Q: What does r²SCAN with spin–orbit coupling give for hexagonal Sr2Li2AsP (P-6m2, hexagonal)?
A: The valence split off energy is 0.18 eV, the valence spin splitting is 0.00 meV and the conduction spin splitting is 0.00 meV.

Q: What does r²SCAN with spin–orbit coupling give for cubic CoBaKH6 (F-43m, cubic)?
A: The valence split off energy is 0.084 eV, the valence spin splitting is 0.00 meV and the conduction spin splitting is 0.00 meV.

Task: estimate the r²SCAN with spin–orbit coupling result for CsNaCdSe2 (I-4m2).
Answer: valence split off energy 0.36 eV, valence spin splitting 0.00 meV, conduction spin splitting 0.00 meV and conduction spin splitting coefficient α 0.07 eV Å

Q: What does r²SCAN with spin–orbit coupling give for orthorhombic Hg2MgSe3 (Imm2, orthorhombic)?
A: The valence split off energy is 0.27 eV, the valence spin splitting is 1 meV, the valence spin splitting coefficient α is 0.10 eV Å, the conduction spin splitting is 0.00 meV and the conduction spin splitting coefficient α is 0.16 eV Å.

Q: What does r²SCAN with spin–orbit coupling give for monoclinic Sr6Se5S (C2/m, monoclinic)?
A: The valence split off energy is 0.36 eV, the valence spin splitting is 0.00 meV, the valence spin splitting coefficient α is 0.00 eV Å, the conduction spin splitting is 0.00 meV and the conduction spin splitting coefficient α is 0.00 eV Å.

Q: What does r²SCAN with spin–orbit coupling give for ZnInGaSe2S2 (P1)?
A: The valence split off energy is 0.23 eV, the valence spin splitting is 2 meV, the valence spin splitting coefficient α is 0.13 eV Å, the conduction spin splitting is 1 meV and the conduction spin splitting coefficient α is 0.13 eV Å.

Task: estimate the r²SCAN with spin–orbit coupling result for cubic PtZrGe (F-43m, cubic).
Answer: valence split off energy 0.66 eV, valence spin splitting 0.00 meV, conduction spin splitting 12 meV and conduction spin splitting coefficient α 0.21 eV Å

Q: What does r²SCAN with spin–orbit coupling give for NaLi2PSe4 (I-42m)?
A: The valence split off energy is 0.21 eV, the valence spin splitting is 14 meV, the valence spin splitting coefficient α is 0.24 eV Å and the conduction spin splitting is 0.00 meV.

Q: What does r²SCAN with spin–orbit coupling give for Rb2KIrF6 (C2/m)?
A: The valence split off energy is 0.76 eV, the valence spin splitting is 0.00 meV, the valence spin splitting coefficient α is 0.00 eV Å, the conduction spin splitting is 0.00 meV and the conduction spin splitting coefficient α is 0.00 eV Å.

Task: estimate the r²SCAN with spin–orbit coupling result for cubic RhLuF6 (Fm-3m, cubic).
Answer: valence split off energy 0.24 eV, valence spin splitting 0.00 meV, valence spin splitting coefficient α 0.00 eV Å, conduction spin splitting 0.00 meV and conduction spin splitting coefficient α 0.00 eV Å